First-principles data

| compound | space group | method | result |
|---|---|---|---|
| L12 InSc3 | - | DFT (r2SCAN) | unit-cell volume (Z = 1) 92.63 Å³; volume per atom 23.16 Å³ |
| Ag3SeI | Cc | DFT-PBE | unit-cell volume (Z = 4) 514.2 Å³ |
| Cs12Ag6Bi5AuCl36 | P-1 | HSEsol | unit-cell volume (Z = 1) 1827 Å³ |
| Sn3GeSi8 | No. 8 | PET-OMat-S (machine-learned potential) | unit-cell volume 621.7 Å³; number of formula units Z 2 |
| OsNiSb4 | No. 14 | DFT (r2SCAN) | unit-cell volume 261.0 Å³; number of formula units Z 2 |
| monoclinic WNiO4 | - | DFT-PBEsol | unit-cell volume (Z = 2) 125.1 Å³ |
| CuBaPo2O7 | No. 40 | DFT (r2SCAN) | unit-cell volume 662.2 Å³; number of atoms in the cell 44 |
| Ni3Y4Ge | No. 25 | revTPSS | unit-cell volume (Z = 1) 163.9 Å³ |
| FeMo | Pm-3m | vdW-DF-cx | unit-cell volume 26.26 Å³; number of formula units Z 1 |
| PtCo4Ti5 | No. 123 | SevenNet-l3i5 (machine-learned potential) | unit-cell volume (Z = 1) 136.7 Å³ |
| Li2ScAlO4 | P2/m | DFT (r2SCAN) | unit-cell volume (8 atoms) 72.72 Å³ |
| PtPdCo2Ge2 | No. 99 | DFT (r2SCAN) | unit-cell volume (Z = 1) 82.32 Å³; volume per atom 13.72 Å³ |